DFT results

When La$_{2}$NICl$_{2}$ [C2/m, monoclinic] is calculated with r2SCAN+rVV10, the average QTAIM atomic volume of La is 21.1 Å³, the average QTAIM atomic volume of N is 18.8 Å³, the average QTAIM atomic volume of I is 47.8 Å³ and the average QTAIM atomic volume of Cl is 29.1 Å³.
We ran DFT-r2SCAN on KNaHfS$_{3}$ [C2/m, monoclinic] and found that its average QTAIM atomic volume of K is 19.7 Å³, its average QTAIM atomic volume of Na is 9.6 Å³, its average QTAIM atomic volume of Hf is 12.5 Å³ and its average QTAIM atomic volume of S is 31.9 Å³.
When SrAuAl6 [P4/mmm] is calculated with DFT-r2SCAN, the average QTAIM atomic volume of Sr is 19.4 Å³, the average QTAIM atomic volume of Au is 38.1 Å³ and the average QTAIM atomic volume of Al is 17.6 Å³.
We ran r2SCAN+rVV10 on PbSbF$_{7}$ [P$\bar{1}$, triclinic] and found that its average QTAIM atomic volume of Pb is 21.0 Å³, its average QTAIM atomic volume of Sb is 8.1 Å³ and its average QTAIM atomic volume of F is 13.2 Å³.
We ran DFT-r2SCAN on Cu5Au2Ga [I4/mmm] and found that its average QTAIM atomic volume of Cu is 11.5 Å³, its average QTAIM atomic volume of Au is 18.3 Å³ and its average QTAIM atomic volume of Ga is 12.8 Å³.
When DyFeSi [P4/nmm, tetragonal] is calculated with DFT-r2SCAN, the average QTAIM atomic volume of Dy is 18.1 Å³, the average QTAIM atomic volume of Fe is 13.3 Å³ and the average QTAIM atomic volume of Si is 22.6 Å³.
When Cs$_{3}$K$_{3}$GeI$_{8}$ [R$\bar{3}$m, rhombohedral] is calculated with r2SCAN+rVV10, the average QTAIM atomic volume of Cs is 40.8 Å³, the average QTAIM atomic volume of K is 23.3 Å³, the average QTAIM atomic volume of Ge is 20.3 Å³ and the average QTAIM atomic volume of I is 57.2 Å³.
We ran DFT-r2SCAN on YAu8Al2 [C2/m] and found that its average QTAIM atomic volume of Y is 14.7 Å³, its average QTAIM atomic volume of Au is 21.5 Å³ and its average QTAIM atomic volume of Al is 6.9 Å³.
We ran r2SCAN+rVV10 on C$_{14}$H$_{10}$O$_{8}$ [C2/c, monoclinic] and found that its average QTAIM atomic volume of C is 8.3 Å³, its average QTAIM atomic volume of H is 4.4 Å³ and its average QTAIM atomic volume of O is 16.7 Å³.
When CsAu(SeO4)2 [C2/m] is calculated with DFT-r2SCAN, the average QTAIM atomic volume of Cs is 36.3 Å³, the average QTAIM atomic volume of Au is 18.1 Å³, the average QTAIM atomic volume of Se is 8.2 Å³ and the average QTAIM atomic volume of O is 16.0 Å³.
When La2PdAl2 [C2/m] is calculated with DFT-r2SCAN, the average QTAIM atomic volume of La is 25.3 Å³, the average QTAIM atomic volume of Pd is 28.6 Å³ and the average QTAIM atomic volume of Al is 20.9 Å³.
When NbV$_{2}$Sn [Ama2, orthorhombic] is calculated with DFT-r2SCAN, the average QTAIM atomic volume of Nb is 17.5 Å³, the average QTAIM atomic volume of V is 13.3 Å³ and the average QTAIM atomic volume of Sn is 22.8 Å³.
We ran DFT-r2SCAN on Ca2PtCu3Al4 [P-4m2] and found that its average QTAIM atomic volume of Ca is 13.8 Å³, its average QTAIM atomic volume of Pt is 31.3 Å³, its average QTAIM atomic volume of Cu is 24.6 Å³ and its average QTAIM atomic volume of Al is 11.8 Å³.
When Cu2NiPaO6 [C2/c] is calculated with r2SCAN+U, the average QTAIM atomic volume of Cu is 10.0 Å³, the average QTAIM atomic volume of Ni is 7.8 Å³, the average QTAIM atomic volume of Pa is 14.8 Å³ and the average QTAIM atomic volume of O is 11.2 Å³.
When LaCuAgIn [F$\bar{4}$3m, cubic] is calculated with DFT-r2SCAN, the average QTAIM atomic volume of La is 21.5 Å³, the average QTAIM atomic volume of Cu is 19.3 Å³, the average QTAIM atomic volume of Ag is 22.4 Å³ and the average QTAIM atomic volume of In is 24.1 Å³.
When KBiZn4O7 [P63mc] is calculated with DFT-r2SCAN, the average QTAIM atomic volume of K is 19.1 Å³, the average QTAIM atomic volume of Bi is 12.9 Å³, the average QTAIM atomic volume of Zn is 10.4 Å³ and the average QTAIM atomic volume of O is 14.0 Å³.
We ran DFT-r2SCAN on Y$_{3}$Au$_{2}$Zn$_{2}$Si$_{4}$ [Immm, orthorhombic] and found that its average QTAIM atomic volume of Y is 15.6 Å³, its average QTAIM atomic volume of Au is 27.5 Å³, its average QTAIM atomic volume of Zn is 15.3 Å³ and its average QTAIM atomic volume of Si is 19.4 Å³.
When Na4SrBr6 [Cmcm] is calculated with r2SCAN+rVV10, the average QTAIM atomic volume of Na is 9.4 Å³, the average QTAIM atomic volume of Sr is 19.7 Å³ and the average QTAIM atomic volume of Br is 40.6 Å³.
When Pd$_{2}$CuAs [Fm$\bar{3}$m, cubic] is calculated with DFT-r2SCAN, the average QTAIM atomic volume of Pd is 15.5 Å³, the average QTAIM atomic volume of Cu is 11.2 Å³ and the average QTAIM atomic volume of As is 15.3 Å³.
We ran DFT-r2SCAN on LiAcSbH [P3m1, trigonal] and found that its average QTAIM atomic volume of Li is 3.5 Å³, its average QTAIM atomic volume of Ac is 26.4 Å³, its average QTAIM atomic volume of Sb is 44.2 Å³ and its average QTAIM atomic volume of H is 11.0 Å³.
We ran DFT-r2SCAN on PrCd$_{2}$ [P6/mmm, hexagonal] and found that its average QTAIM atomic volume of Pr is 23.9 Å³ and its average QTAIM atomic volume of Cd is 27.2 Å³.
When CsNaPuCl$_{6}$ [P$\bar{3}$1c, trigonal] is calculated with r2SCAN+U, the average QTAIM atomic volume of Cs is 39.9 Å³, the average QTAIM atomic volume of Na is 9.3 Å³, the average QTAIM atomic volume of Pu is 18.1 Å³ and the average QTAIM atomic volume of Cl is 36.4 Å³.
When Y$_{4}$IrAg$_{3}$ [R$\bar{3}$m, rhombohedral] is calculated with DFT-r2SCAN, the average QTAIM atomic volume of Y is 16.2 Å³, the average QTAIM atomic volume of Ir is 33.3 Å³ and the average QTAIM atomic volume of Ag is 27.9 Å³.
We ran DFT-r2SCAN on Ca$_{2}$Ir$_{3}$Ge$_{4}$ [Cmce, orthorhombic] and found that its average QTAIM atomic volume of Ca is 12.6 Å³, its average QTAIM atomic volume of Ir is 21.9 Å³ and its average QTAIM atomic volume of Ge is 16.8 Å³.